Computed values

The Mg_{Ga} defect in GaZnLa₃Se₇ [#173] was studied in r²SCAN+rVV10 with HSE06 band edges (remark: further charges may be stable), where its unpaired electron number in the q = 0 state equals 1 and its unpaired electron number in the q = -1 state equals 0.00.

AgPtCu2 [P2/c] (2 + 2 superlattice) was studied in r2SCAN, where its ρ_calc equals 12.62 g/cm3, its mean nearest-neighbour distance equals 2.637 Å, its lattice parameter along the a axis equals 4.533 Å, its b-axis lattice constant equals 5.576 Å, its lattice parameter c equals 4.773 Å and its β (conventional cell) equals 110.3 degrees.

BiPd₃Ba [#74] was studied in r²SCAN+rVV10, where its DOS at EF with SOC equals 0.50 per eV per atom.

BaSrLaNbO6 [Cm] was studied in PBEsol, where its optical transition energy (median) equals 7.494 eV.

Ag₂I₂Cl₅ [#12] was studied in r²SCAN+rVV10, where its daylight transmission at 10 nm thickness equals 67 %, its energy width ΔE of the hyperbolic window equals 1.04 eV and its average interband contribution to Im(ε) in the 800–2500 nm range equals 1.3.

Within r²SCAN+rVV10, C₁₆H₁₆N₂O₁₀Zn [#1] is found to have a band gap pressure coefficient of 19.5 meV/GPa, a calculated band gap volume deformation potential of -0.41 eV, a calculated derivative of the smallest direct gap with respect to ln V of -0.49 eV and a bulk modulus B of 21.1 GPa.

Na2O [Fm-3m] was studied in HSE06, where its calculated E_gap equals 3.50 eV.

Within r2SCAN, AuPt₂Sc₃ [#123] is found to have an interband part of Im ε(ω) at a photon energy of 3 eV of 3.6 and an interband part of Im ε(ω) at a photon energy of 5 eV of 16.

Within r²SCAN+rVV10, IrTe₇Br₇ [#2] is found to have a calculated direct band gap with SOC of 1.13 eV.

Within r²SCAN+rVV10, As5Te7I [Cm] is found to have an electron effective mass me* along the b direction of 0.12 mₑ, a me* at 8° from c of 0.30 mₑ and an effective electron mass at 8° to the a* axis of 0.71 mₑ.

Within HSEsol, AlZn₂YSi [#44] is found to have an electronic density of states near the Fermi level (within about 0.2 eV) of 0.249 states/eV per atom.

Within r²SCAN + SOC, electrons in Li3NdSb2 [P-3m1] (remark: The undoped crystal's own electrons and holes change the coefficient by 10 μV/K or more up to 10²⁰ per cm³ at 300 K, up to 10²⁰ at 600 K and up to 10²⁰ at 900 K, and the second set's often at heavier doping and lower temperature too. Those values hang on the overlap, and on giving electrons and holes the same relaxation time. r2SCAN can close a real gap. In the DFT code and without spin-orbit coupling, HSE06 gives these bands a gap of 0.07 eV) is found to have an absolute Seebeck coefficient S(T = 900 K) at doping level N = 1e+18 cm⁻³ of -31 μV/K, an absolute Seebeck coefficient S(T = 900 K) at doping level N = 1e+19 cm⁻³ of -38 μV/K, an absolute Seebeck coefficient S(T = 900 K) at doping level N = 1e+20 cm⁻³ of -87 μV/K and an absolute Seebeck coefficient S(T = 900 K) at doping level N = 1e+21 cm⁻³ of -101 μV/K.